DFT results

According to HSE06@PBE, a (111)-oriented surface of dimagnesium silicide (Mg2Si) [No. 225] (11.0 Å film) has a surface IP of 3.57 eV.